First-principles data

Crystal  Space group  Method  Result
LiAgPa2S6  R3  r²SCAN  shortest Li–S distance 2.57 angstrom; shortest Ag–S distance 2.64 angstrom; shortest Pa–S distance 2.64 angstrom
B1 La1 N2  R$\bar{3}$c, #167  r²SCAN  shortest B–N distance 1.47 angstrom; shortest La–N distance 2.56 angstrom
Al4 Ga5  I4/mmm, #139  r²SCAN  shortest Ga–Al distance 2.83 angstrom
Ba2 Bi3 Ga1  Pmm2, #25  r²SCAN+rVV10  shortest Ga–Bi distance 2.79 angstrom; distance between nearest bismuth atoms 3.13 angstrom; shortest Ba–Bi distance 3.66 angstrom
F1 Mn1 O1  Imma, #74  r²SCAN+U  shortest Mn–O distance 1.87 angstrom; shortest Mn–F distance 1.94 angstrom
C14H20N6NiS4  P-1  r²SCAN+rVV10  shortest N–H distance 1.03 angstrom; shortest C–H distance 1.09 angstrom; shortest C–N distance 1.16 angstrom; distance between nearest carbon atoms 1.37 angstrom; shortest C–S distance 1.73 angstrom; shortest Ni–S distance 2.16 angstrom
I8 Na2 Pa1  C2/m, #12  r²SCAN+rVV10  shortest Pa–I distance 2.94 angstrom; shortest Na–I distance 3.07 angstrom
Na1 O8 Os1 P2  C2/m, #12  r²SCAN  shortest P–O distance 1.47 angstrom; shortest Os–O distance 1.92 angstrom; shortest Na–O distance 2.33 angstrom
C16H15BrN2OS2  P-1  r²SCAN+rVV10  shortest H–N distance 1.03 angstrom; shortest C–H distance 1.08 angstrom; shortest C–N distance 1.29 angstrom; shortest C–O distance 1.35 angstrom; distance between nearest carbon atoms 1.38 angstrom; shortest C–S distance 1.66 angstrom
Cu1 F1 O3 P1  P$\bar{1}$, #2  r²SCAN  shortest P–O distance 1.49 angstrom; shortest P–F distance 1.55 angstrom; shortest Cu–O distance 1.89 angstrom
Ag1 Cu1 Zr4  P4/mmm, #123  r²SCAN  shortest Zr–Cu distance 2.85 angstrom; shortest Zr–Ag distance 3.02 angstrom
Ga2AsS4  P4/nnc  r²SCAN  shortest Ga–S distance 2.28 angstrom; shortest As–S distance 2.62 angstrom
Al1 Rh3 Zr2  P6$_3$/mmc, #194  r²SCAN  shortest Rh–Al distance 2.51 angstrom; shortest Zr–Rh distance 2.84 angstrom
Bi5 In5 Sn2  C2/m, #12  r²SCAN+rVV10  distance between nearest indium atoms 3.14 angstrom; shortest Sn–Bi distance 3.15 angstrom; shortest In–Bi distance 3.22 angstrom
Ge1 O1 Rb2 Se2  P$\bar{1}$, #2  r²SCAN+rVV10  shortest Ge–O distance 1.84 angstrom; shortest Ge–Se distance 2.29 angstrom; shortest Rb–O distance 2.76 angstrom
Cu4 Si2 Sr1  Cmmm, #65  r²SCAN  shortest Cu–Si distance 2.37 angstrom; shortest Sr–Cu distance 3.19 angstrom
Ge1 Li2 Pa1 Se4  P2/m, #10  r²SCAN  shortest Li–Se distance 2.80 angstrom; shortest Pa–Se distance 2.81 angstrom; shortest Ge–Se distance 2.82 angstrom
Rb2MnHCl6  I4/mmm  r²SCAN+U+rVV10  shortest H–Cl distance 1.56 angstrom; shortest Mn–Cl distance 2.28 angstrom; shortest Rb–Cl distance 3.45 angstrom
C16H8O9Sn3  P-1  r²SCAN+rVV10  shortest H–C distance 1.08 angstrom; shortest C–O distance 1.25 angstrom; distance between nearest carbon atoms 1.38 angstrom; shortest Sn–O distance 2.08 angstrom
Ce3PS2  Immm  r²SCAN  shortest Ce–P distance 2.91 angstrom; shortest Ce–S distance 2.93 angstrom
Fe1 In2 La6  P$\bar{6}$2m, #189  r²SCAN  shortest La–Fe distance 3.01 angstrom; shortest La–In distance 3.36 angstrom
Fr3YS3  C2/m  r²SCAN+rVV10  shortest Y–S distance 2.55 angstrom; shortest Fr–S distance 3.42 angstrom
Ba1 Br6 Hg1 U1  P$\bar{3}$1c, #163  r²SCAN+rVV10  shortest U–Br distance 2.79 angstrom; shortest Ba–Br distance 3.23 angstrom; shortest Hg–Br distance 3.51 angstrom
Al3 Au5 Zn2  P$\bar{1}$, #2  r²SCAN  shortest Au–Al distance 2.53 angstrom; shortest Au–Zn distance 2.55 angstrom
Zn3MnTe4  P-43m  r²SCAN+rVV10  shortest Zn–Te distance 2.64 angstrom; shortest Mn–Te distance 2.70 angstrom
NaCaF4  C2/m  r²SCAN  distance between nearest fluorine atoms 2.04 angstrom; shortest Na–F distance 2.25 angstrom; shortest Ca–F distance 2.29 angstrom
RbAc2PaS6  R3  r²SCAN+rVV10  shortest Pa–S distance 2.65 angstrom; shortest Ac–S distance 2.91 angstrom; shortest Rb–S distance 3.16 angstrom
Co1 O5 Zn4  P3m1, #156  r²SCAN+U  shortest Co–O distance 1.97 angstrom; shortest Zn–O distance 1.97 angstrom
In1 La3 Mg2  P4/mmm, #123  r²SCAN  shortest La–In distance 3.42 angstrom; shortest La–Mg distance 3.43 angstrom
Cu2 F6 Ga1  Pnnm, #58  r²SCAN+U  shortest Ga–F distance 1.89 angstrom; shortest Cu–F distance 1.99 angstrom
Al1 Ba1 In1  Pnma, #62  r²SCAN  shortest In–Al distance 2.91 angstrom; shortest Ba–Al distance 3.44 angstrom
Tl$_2$B$_4$O$_5$(OH)$_4$·H$_2$O  P$\bar{1}$, #2  r²SCAN  shortest H–O distance 0.97 angstrom; shortest B–O distance 1.36 angstrom; shortest Tl–O distance 2.76 angstrom